{"compound": "intermetallic Ag7Sn", "space_group": "Fm-3m", "method": "MACE-MPA-0 (machine-learned potential)", "volume of the unit cell [Å³]": 597.9, "number of formula units Z": 4}
{"compound": "BaSrH2Br4", "space_group": "Pm", "method": "DFT (PBEsol)", "unit-cell volume [Å³]": 217.3, "number of formula units Z": 1}
{"compound": "SrPtWO6", "space_group": "P312", "method": "BEEF-vdW", "unit cell volume (9 atoms) [Å³]": 132.7}
{"compound": "titanium niobium carbide TiNb3C4", "space_group": "Pm-3m", "method": "HSE06 hybrid DFT", "cell volume V [Å³]": 86.41, "number of atoms in the cell": 8}
{"compound": "hexagonal WO3", "space_group": "P6/mmm", "method": "DFT (PBEsol)", "cell volume V [Å³]": 179.9, "number of atoms in the cell": 12}
{"compound": "aluminum antimonide AlSb", "method": "DFT (PBEsol)", "unit cell volume (Z = 4) [Å³]": 233.2}
{"compound": "InSeCl", "space_group": "P3m1", "method": "DFT-LDA", "remark": "doubtful: it relaxed to a cell whose proportions differ from the given one's by over 8%", "unit cell volume (3 atoms) [Å³]": 73.67, "volume per atom [Å³]": 24.56}
{"compound": "intermetallic Nb3AgHg", "space_group": "Fmm2", "method": "HSE06 hybrid DFT", "unit cell volume (20 atoms) [Å³]": 365.1, "volume per atom [Å³]": 18.25}
{"compound": "Hg9Cd9Zn2Te4S16", "space_group": "P2", "method": "r²SCAN+rVV10", "volume of the unit cell [Å³]": 1046, "number of formula units Z": 1, "volume per atom [Å³]": 26.16}
{"compound": "C18H12N2S2", "space_group": "C2", "method": "rVV10", "volume of the conventional unit cell (68 atoms) [Å³]": 728.3}
{"compound": "yttrium cobalt iridium silicide Y2CoIr3Si4", "space_group": "P-4m2", "method": "r2SCAN meta-GGA", "cell volume (10 atoms) [Å³]": 161.7, "volume per atom [Å³]": 16.17}
{"compound": "intermetallic Hf2VAu", "space_group": "Pmma", "method": "r2SCAN meta-GGA", "cell volume V (Z = 2) [Å³]": 153.1}